Computed values

| Crystal | Symmetry | Case | Theory | Remark | Result |
|---|---|---|---|---|---|
| In₂Te | Fmm2 | +5.4% shear deformation between [100] and [010] | DFT-r2SCAN | - | density of states within about 0.2 eV of the Fermi level 0.289 states/eV per atom; mean Fermi velocity 7.133 10⁵ m/s; energy relative to the unstrained cell 6.413 meV/atom; shear stress 1.142 GPa |
| HfMoO₅ | Amm2 | P = 2 GPa | DFT-r2SCAN | doubtful: the average over energy may be far from the value at the Fermi level itself, and can even change the other way | density of states within about 0.2 eV of the Fermi level 0.341 states/eV per atom |
| RuP3O9 | P-1 | at 300 K | DFT-r2SCAN | - | lattice thermal conductivity within one 100 nm grain (a) 4.1 W/(m K); lattice thermal conductivity within one 100 nm grain (b) 3.8 W/(m K); lattice thermal conductivity within one 100 nm grain (c) 3.9 W/(m K) |
| ordered Hf₂NiSb₀.₅As₀.₅ | Pm | - | DFT-r2SCAN | - | permittivity at 633 nm (ε1) 3.5; permittivity at 633 nm (ε2) 14 |
| CaMnSn | P6̄2m | - | DFT-r2SCAN | - | shear modulus 39 GPa; Young's modulus 93 GPa |
| Ba₅(AsO₄)₃S | P2₁/m | - | DFT-r2SCAN | - | elastic constant (C11) 90.1 GPa; elastic constant (C12) 44.8 GPa; elastic constant (C13) 34.6 GPa; elastic constant (C22) 119 GPa; elastic constant (C23) 46.6 GPa; elastic constant (C33) 84.9 GPa |
| NiPdTe₂ | P1̄ | - | DFT-r2SCAN | - | permittivity at 633 nm (ε1) -6.6; permittivity at 633 nm (ε2) 13 |
| chalcopyrite copper aluminium disulphide | - | S antisite on the Al site | DFT-HSE06 | - | transition level above valence band (0/-1) 1.12 eV; transition level below conduction band (0/-1) 2.04 eV; transition level above valence band (-1/-2) 1.71 eV; transition level below conduction band (-1/-2) 1.44 eV |
| Cs₂Te₂ | Pbam | Se on the Te site, at the defect's most favorable μ limit | r2SCAN+rVV10 with HSE06 band edges | - | formation energy with Fermi level at valence band top (charge 0) 0.06 eV; formation energy with Fermi level at valence band top (charge -1) 1.60 eV; formation energy with Fermi level at valence band top (charge -2) 3.34 eV |
| P21 HfZrO4(10-2) on Fm-3m Al(111) | - | - | r2SCAN+rVV10 | this method missed its lab check | static permittivity of the film along the normal 20.8 |
| CaAu₃In₂ | P6/mmm | - | DFT-r2SCAN | - | field gradient Vzz (Ca) 0.79 ×10²¹ V/m²; field gradient's asymmetry (Ca) 0.00; quadrupole coupling size (Ca) 0.777 MHz; highest NQR line (Ca) 0.166 MHz; field gradient Vzz (In) -9.68 ×10²¹ V/m²; field gradient's asymmetry (In) 0.00 |
| cubic scandium sesquioxide | - | Al-Mg pair (Al_Sc–Mg_Sc) | PBE0 | the host may rearrange around Al_Sc–Mg_Sc(+2); the host may rearrange around Mg_Sc(+1) | binding energy (positive if they attract) (Al_Sc(+1) + Mg_Sc(+1) → Al_Sc–Mg_Sc(+2)) 0.16 eV |